| Crystal | Symmetry | Theory | Remark | Result | experimental value |
|---|---|---|---|---|---|
| GdDyZn2As2O2 | P4mm | r2SCAN | 4f levels left out | distance to the convex hull 1 meV/atom; D_calc 7.58 g cm⁻³; total magnetic moment without the Dy 4f contribution 0.00 μB per formula unit | - |
| IrPS | Pca21 | r2SCAN | - | distance to the convex hull 0.0 meV/atom; cohesive energy (E_coh) 5.37 eV/atom; D_calc 9.30 g cm⁻³; DFT+SOC formation energy -0.874 eV/atom | IrPS (pyrite type): density = 9.4 g/cm³ (298 K, X-ray density) |
| Fe3O4 | P2/m, No. 10 | r²SCAN+U | - | distance to the convex hull 9 meV/atom; D_calc 5.06 g cm⁻³ | Fe3O4 (magnetite, Fd-3m): density = 5.2 g/cm³ (synthetic) |
| C22H30MgO10 | P-1, No. 2 | r²SCAN+rVV10 | - | distance to the convex hull 152 meV/atom; cohesive energy (E_coh) 4.75 eV/atom; D_calc 1.44 g cm⁻³ | - |
| Sr2YGaS5 | Cmc21, No. 36 | r2SCAN | - | distance to the convex hull 19 meV/atom; cohesive energy (E_coh) 4.84 eV/atom; D_calc 3.79 g cm⁻³ | - |
| BaMg2F8 | C2/m | r2SCAN | - | distance to the convex hull 68 meV/atom; cohesive energy (E_coh) 4.32 eV/atom; D_calc 4.19 g cm⁻³ | - |
| Co2MnPaO6 | P1 | r²SCAN+U | - | distance to the convex hull 80 meV/atom; D_calc 7.04 g cm⁻³; DFT+SOC formation energy -2.334 eV/atom | - |
| C16H16N2O10Zn | P1 | r²SCAN+rVV10 | - | distance to the convex hull 187 meV/atom; cohesive energy (E_coh) 4.99 eV/atom; D_calc 1.87 g cm⁻³ | - |
| C20H20F4N8O10 | P-1, No. 2 | r²SCAN+rVV10 | - | distance to the convex hull 218 meV/atom; cohesive energy (E_coh) 4.92 eV/atom; D_calc 1.80 g cm⁻³ | - |
| ungemachite (K3Na8Fe(NO3)2(SO4)6·6H2O) | - | r²SCAN+U+rVV10 | - | distance to the convex hull 0.0 meV/atom; D_calc 2.35 g cm⁻³ | density = 2.259 g/cm³ (ungemachite, calculated from X-ray cell) |
| Ca5SnSe6 | C2/m, No. 12 | r²SCAN+rVV10 | - | distance to the convex hull 26 meV/atom; cohesive energy (E_coh) 4.56 eV/atom; D_calc 4.20 g cm⁻³; DFT+SOC formation energy -1.997 eV/atom | - |
| TlAg2GaF6 | R-3, No. 148 | r2SCAN | - | distance to the convex hull 26 meV/atom; cohesive energy (E_coh) 3.63 eV/atom; D_calc 6.49 g cm⁻³; DFT+SOC formation energy -2.014 eV/atom | - |
| LiTlO | Pmmn, No. 59 | r²SCAN+rVV10 | - | distance to the convex hull 20 meV/atom; cohesive energy (E_coh) 3.60 eV/atom; D_calc 7.74 g cm⁻³; DFT+SOC formation energy -1.290 eV/atom | - |
| RbTlZnBr4 | P21/m, No. 11 | r²SCAN+rVV10 | - | distance to the convex hull 7 meV/atom; cohesive energy (E_coh) 2.85 eV/atom; D_calc 4.89 g cm⁻³; DFT+SOC formation energy -1.280 eV/atom | - |
| C12H12Cl4N2Pt | P-1, No. 2 | r²SCAN+rVV10 | - | distance to the convex hull 188 meV/atom; cohesive energy (E_coh) 4.76 eV/atom; D_calc 2.47 g cm⁻³; DFT+SOC formation energy -0.196 eV/atom | - |
| C6H14MgN8O14 | P-1 | r²SCAN+rVV10 | - | distance to the convex hull 464 meV/atom; cohesive energy (E_coh) 4.26 eV/atom; D_calc 1.84 g cm⁻³ | - |
| KRaPS4 | Pnma, No. 62 | r²SCAN+rVV10 | - | distance to the convex hull 6 meV/atom; cohesive energy (E_coh) 4.00 eV/atom; D_calc 3.47 g cm⁻³; DFT+SOC formation energy -1.365 eV/atom | - |
| alpha-CsB5O8 | - | r2SCAN | - | distance to the convex hull 0.0 meV/atom; cohesive energy (E_coh) 6.47 eV/atom; D_calc 2.98 g cm⁻³ | - |
| C28H40N2 | P-1, No. 2 | r²SCAN+rVV10 | - | distance to the convex hull 99 meV/atom; cohesive energy (E_coh) 4.65 eV/atom; D_calc 1.14 g cm⁻³ | - |
| C2H7IN6 | Pna21 | r²SCAN+rVV10 | - | distance to the convex hull 281 meV/atom; cohesive energy (E_coh) 3.89 eV/atom; D_calc 2.12 g cm⁻³; DFT+SOC formation energy -0.018 eV/atom | - |
| CaB4Se7 | Pmn21 | r2SCAN | - | distance to the convex hull 83 meV/atom; cohesive energy (E_coh) 4.19 eV/atom; D_calc 4.58 g cm⁻³ | - |
| CaAgMoCl6 | P-31c, No. 163 | r²SCAN+U+rVV10 | - | distance to the convex hull 19 meV/atom; D_calc 3.43 g cm⁻³ | - |
| Ba2Cu2AlF11 | P32, No. 145 | r2SCAN | - | distance to the convex hull 0.0 meV/atom; cohesive energy (E_coh) 4.84 eV/atom; D_calc 4.89 g cm⁻³ | - |
| C4H6N10 | P21/c, No. 14 | r²SCAN+rVV10 | - | distance to the convex hull 182 meV/atom; cohesive energy (E_coh) 4.64 eV/atom; D_calc 1.83 g cm⁻³ | - |
| Li7B18Cl | Amm2 | r2SCAN | - | distance to the convex hull 0.0 meV/atom; cohesive energy (E_coh) 5.18 eV/atom; D_calc 1.88 g cm⁻³ | - |
| NiMn2SnO6 | P1, No. 1 | r²SCAN+U | - | distance to the convex hull 69 meV/atom; D_calc 5.93 g cm⁻³; DFT+SOC formation energy -1.784 eV/atom | - |
| C2H6AlBr3Te | Pbcm, No. 57 | r²SCAN+rVV10 | - | distance to the convex hull 56 meV/atom; cohesive energy (E_coh) 3.56 eV/atom; D_calc 3.07 g cm⁻³; DFT+SOC formation energy -0.473 eV/atom | - |
| NaPbI3 | R3c, No. 161 | r²SCAN+rVV10 | - | distance to the convex hull 29 meV/atom; cohesive energy (E_coh) 2.72 eV/atom; D_calc 5.07 g cm⁻³; DFT+SOC formation energy -0.941 eV/atom | - |
| BiMnSnO6 | P42nm | r2SCAN | - | distance to the convex hull 126 meV/atom; cohesive energy (E_coh) 4.43 eV/atom; D_calc 7.37 g cm⁻³; DFT+SOC formation energy -1.501 eV/atom | - |
| Co3Mn3Sn2O16 | Cm, No. 8 | r²SCAN+U | - | distance to the convex hull 133 meV/atom; D_calc 5.38 g cm⁻³; DFT+SOC formation energy -1.431 eV/atom | - |
| Cs3PaCl7 | Cm | r²SCAN+rVV10 | - | distance to the convex hull 71 meV/atom; cohesive energy (E_coh) 4.02 eV/atom; D_calc 3.56 g cm⁻³; DFT+SOC formation energy -2.345 eV/atom | - |
| KLi2SiF8 | P-1 | r2SCAN | - | distance to the convex hull 57 meV/atom; cohesive energy (E_coh) 4.34 eV/atom; D_calc 2.63 g cm⁻³ | - |